Simulation summary

Calculations on K2FePuO6 (Fm-3m) with r²SCAN+U yield an average Bader volume of K of 16.0 Å^3, an average Bader volume of Fe of 7.6 Å^3, an average Bader volume of Pu of 12.9 Å^3 and an average Bader volume of O of 13.1 Å^3.
Calculations on BaCa2Cu2Ge2 (R-3m) with r²SCAN yield an elastic constant C11 of 98.2 GPa, an elastic constant C12 of 28.8 GPa, an elastic constant C13 of 26.6 GPa, an elastic constant C33 of 48.1 GPa, an elastic constant C44 of 25.8 GPa and an elastic constant C14 of 3.7 GPa.
Calculations on amorphous 58Ta2O5–42Al2O3 (mol%) with r²SCAN+rVV10 (remark: a learned potential made the glass) yield a material density of 6.154 g cm⁻³, a Young's modulus E of 98.473 GPa, a ⟨CN_cation⟩ of 5.177, a bond length (mean) of 1.903 Å and a per-atom formation energy of -3.076 eV atom⁻¹.
Calculations on Ca2SnO4 (Pbam) with sX-LDA yield a calculated Eg (direct) of 4.303 eV. In the lab, it shows a band gap of 5.05 eV.
With r²SCAN, we obtain for electron self-trapping in AgAuF4 (I4/mcm) an energy gain of the trapped state over the delocalized state of 0.30 eV, a level depth from the CBM (E_CBM − E) of 0.76 eV, a distortion energy E_dist of 0.46 eV and a hopping barrier of 0.18 eV.
Calculations on BaSc2(SeO3)4 (P-1) with HSE yield an ε∞ of 3.16, a real part of the refractive index of 1.78, an optical birefringence of 0.125, a sub-gap reflectivity R of 0.078 and an electronic polarizability of 30.1 Å³ per formula unit.
With r²SCAN+rVV10, we obtain for Ru2GaAl (Fm-3m) an enthalpy of formation of -0.52 eV atom⁻¹.
With r²SCAN, we obtain for Mg3Rh3Ga2 (Immm) a gallium electric field gradient (Vzz) of -6.62 ×10²¹ V/m², an asymmetry parameter η of the Ga EFG tensor of 0.23, a modulus of the gallium nuclear quadrupole coupling e²Qq/h of 27.4 MHz and a Ga NQR frequency ν_NQR (highest line) of 13.8 MHz.
Calculations on Si2C3 (Imma) (under biaxial strain of +2.4% in the (010) plane, other dimensions fixed) with rVV10 (remark: doubtful: the k-mesh, or the interpolation on it, may be too coarse) yield a DOS within ~0.2 eV of EF of 0.240 states/eV per atom.
With r²SCAN + SOC, we obtain for LuCl3 (C2/m) a spin-splitting energy ΔE (VB) of 0.00 meV, a linear spin-splitting coefficient for holes of 0.00 eV Å, a conduction-electron spin splitting of 0.00 meV and a k-linear conduction-band spin-splitting coefficient of 0.00 eV Å.
With r²SCAN, we obtain for CaZn2Sn2 (P4/nmm) a N(EF) with SOC of 0.20 per eV per atom.
With r²SCAN, we obtain for Ca2GeS4 (Ama2) an effective hole mass parallel to a of 0.89 m_e, a hole mass along the b-axis of 1.3 m_e and a c-axis hole effective mass of 4.0 m_e.
Calculations on Sn2GeSi5 (P3m1) (biaxially strained by +1.6% in the (0001) plane) with PET-OMat-S (machine-learned potential) yield a lowest ω_opt(Γ) (< 0 if imaginary) of 42.98 cm-1.
Calculations on Pd3PtSn (Pnma) with r²SCAN yield a Pd 4d projected DOS at the Fermi level (states/eV per Pd atom) of 0.30, a Pt 5d projected DOS at the Fermi level (states/eV per Pt atom) of 0.55, a Sn 5s projected DOS at the Fermi level (states/eV per Sn atom) of 0.081 and a Sn 5p projected DOS at the Fermi level (states/eV per Sn atom) of 0.20.
Calculations on the point defect Sc_Mo in orthorhombic Sc2Mo3O12 (Wyckoff position 8d at (0.14, 0.4, 0.38)) with r²SCAN with HSE06 band edges yield an ε(2+/0) − Ev of 2.15 eV, an Ec − ε(2+/0) of 2.99 eV, an acceptor ionization energy (0/−) of 2.87 eV and an Ec − ε(0/−) of 2.27 eV.
With r²SCAN, we obtain for In2Al2SbAs3 (P-4m2) (+1.5% uniaxial strain along [001], other dimensions held) (remark: without LO-TO splitting) a highest-frequency Γ mode without LO–TO splitting of 352 cm-1.
Calculations on the point defect P_Si in Li4Ca2MgSi2N6 (C2/m) (in the growth limit that most favours this defect) with r²SCAN with HSE06 band edges (remark: further charges may be stable) yield a ΔHf (EF = E_VBM + Eg/2) of 0.61 eV.
With r²SCAN with HSE06 band edges, we obtain for the point defect Li_Sr in Sr2(NO3)(OH)3 (P-62m) (remark: further charges may be stable) an acceptor ionization energy (0/−) of 1.90 eV and an Ec − ε(0/−) of 2.84 eV.
Calculations on Rb2O2 (Immm) with PBEsol, with HSE06's band energies yield a share of electron resistivity from LA and TA phonon scattering (nearest 5%) of 0.00 %, an electron transport relaxation time τe of 8 fs, a μe (best axis, full e–ph matrix elements) of 22 cm²/(V s), an n-type Seebeck coefficient magnitude predicted by that model for 10¹⁸ carriers/cm³ of 460 uV/K, an n-type density-of-states effective mass from HSE06 bands of 1.17 m_e and a μ(m*_DOS/m0)^(3/2) for electrons of 24 cm²/(V s).
Calculations on Ta3Mo2Cr (Cmmm) with r²SCAN yield a closest Ta–Cr contact distance of 2.70 Å and a closest Ta–Mo contact distance of 2.75 Å.
With r²SCAN+rVV10, we obtain for the (111) surface of Cs2PtCl4 (P4/mmm) (ending in Cl over Cs2PtCl2) a surface relaxation Δz of the outer Cl atoms (relative to the slab center, outward positive) of -0.08 Å.
With r²SCAN+rVV10 shifted to the HSE06 gap, we obtain for CsLiHfSe3 (Cmcm) a static refractive index n(0) of 2.53, an ε∞ of 6.41, a n(589 nm) of 2.87, a long-wavelength birefringence of 0.307, an optical anisotropy Δn (589 nm) of 0.623 and a direct optical absorption onset E_onset at 1 μm⁻¹ of 1.95 eV.
Calculations on Si2CGe (I-42d) (biaxially strained by -2.25% in the (001) plane) with PET-OMat-S (machine-learned potential) yield a V/N of 14.7 A^3/atom.
With r²SCAN shifted to the HSE06 gap, we obtain for HgGaAlS4 (I-4) a static refractive index n(0) of 2.36, an ε∞ of 5.59, a n(589 nm) of 2.50, a long-wavelength birefringence of 0.039, an optical anisotropy Δn (589 nm) of 0.049 and an Abbe coefficient of 12.